Computed values

RbN3 (100)/CaMg2As2 (0001) stack by r2SCAN+rVV10 with HSE06 band edges => valence band offset (RbN3 relative to CaMg2As2) -3.23 eV, conduction band offset (RbN3 relative to CaMg2As2) 0.491 eV
cubic CuI (110)/Mg2V2O7 (001) stack by r2SCAN+rVV10 with HSE06 band edges => valence band offset (CuI relative to Mg2V2O7) 3.30 eV, conduction band offset (CuI relative to Mg2V2O7) 1.64 eV
P42/mnm GeO2(100) on Pnma SnS(100) by r2SCAN+rVV10 with HSE06 band edges => valence band offset (GeO2 relative to SnS) -3.55 eV, conduction band offset (GeO2 relative to SnS) -1.03 eV
AlAs (111)A/TlInSe2 (100) stack by r2SCAN+rVV10 with HSE06 band edges => valence band offset (AlAs relative to TlInSe2) -0.618 eV, conduction band offset (AlAs relative to TlInSe2) 0.414 eV
MgPdF6 (0001)/NiTiO3 (0001) stack by r2SCAN+rVV10 with HSE06 band edges => valence band offset (MgPdF6 relative to NiTiO3) -1.51 eV, conduction band offset (MgPdF6 relative to NiTiO3) -1.44 eV
Pnna GeAsSe(001) on Pnnm FeAs2(010) by r2SCAN+rVV10 with HSE06 band edges => valence band offset (GeAsSe relative to FeAs2) -0.25 eV, conduction band offset (GeAsSe relative to FeAs2) 0.70 eV
KNdS2 (10-14)/CuInSe2 (110) stack by r2SCAN+rVV10 with HSE06 band edges (remark: 4f levels left out) => valence band offset (KNdS2 relative to CuInSe2) -1.39 eV, conduction band offset (KNdS2 relative to CuInSe2) 0.944 eV
CdF2 (111)/SbI3 (0001) stack by r2SCAN+rVV10 with HSE06 band edges => valence band offset (CdF2 relative to SbI3) -3.20 eV, conduction band offset (CdF2 relative to SbI3) -0.161 eV